Simulation summary

When delta′-dititanium nitride is calculated with DFT-r2SCAN, the rms displacement along one axis at 0 K (Ti) is 0.040 Å and the rms displacement along one axis at 0 K (N) is 0.049 Å.
When Sr3US6 in R-3c is calculated with r²SCAN+rVV10, the rms displacement along one axis at 0 K (Sr) is 0.046 Å, the rms displacement along one axis at 0 K (U) is 0.029 Å and the rms displacement along one axis at 0 K (S) is 0.057 Å.
We ran DFT-r2SCAN on CaSe2O5 in Pbcn and found that its rms displacement along one axis at 0 K (Ca) is 0.050 Å, its rms displacement along one axis at 0 K (Se) is 0.045 Å and its rms displacement along one axis at 0 K (O) is 0.070 Å.
When NaEuGeO4 in Pnma is calculated with DFT-r2SCAN, the rms displacement along one axis at 0 K (Na) is 0.064 Å, the rms displacement along one axis at 0 K (Eu) is 0.033 Å, the rms displacement along one axis at 0 K (Ge) is 0.037 Å and the rms displacement along one axis at 0 K (O) is 0.059 Å.
When SrIn2SnO6 in R-3 is calculated with DFT-r2SCAN, the rms displacement along one axis at 0 K (Sr) is 0.042 Å, the rms displacement along one axis at 0 K (In) is 0.033 Å, the rms displacement along one axis at 0 K (Sn) is 0.031 Å and the rms displacement along one axis at 0 K (O) is 0.054 Å.
When tetragonal HfGeS in P4/nmm is calculated with DFT-r2SCAN, the rms displacement along one axis at 0 K (Hf) is 0.029 Å, the rms displacement along one axis at 0 K (Ge) is 0.036 Å and the rms displacement along one axis at 0 K (S) is 0.045 Å.
When tetragonal BaSr3Bi2O in I4mm is calculated with r²SCAN+rVV10, the rms displacement along one axis at 0 K (Ba) is 0.042 Å, the rms displacement along one axis at 0 K (Sr) is 0.044 Å, the rms displacement along one axis at 0 K (Bi) is 0.036 Å and the rms displacement along one axis at 0 K (O) is 0.065 Å.
We ran DFT-r2SCAN on orthorhombic IrIn3 in Pnma and found that its rms displacement along one axis at 0 K (Ir) is 0.031 Å and its rms displacement along one axis at 0 K (In) is 0.040 Å.
We ran DFT-r2SCAN on orthorhombic Ge2ON2 in Cmc21 and found that its rms displacement along one axis at 0 K (Ge) is 0.034 Å, its rms displacement along one axis at 0 K (O) is 0.060 Å and its rms displacement along one axis at 0 K (N) is 0.053 Å.
We ran DFT-r2SCAN on SrTi4(PO4)6 in R-3 and found that its rms displacement along one axis at 0 K (Sr) is 0.055 Å, its rms displacement along one axis at 0 K (Ti) is 0.039 Å, its rms displacement along one axis at 0 K (P) is 0.039 Å and its rms displacement along one axis at 0 K (O) is 0.060 Å.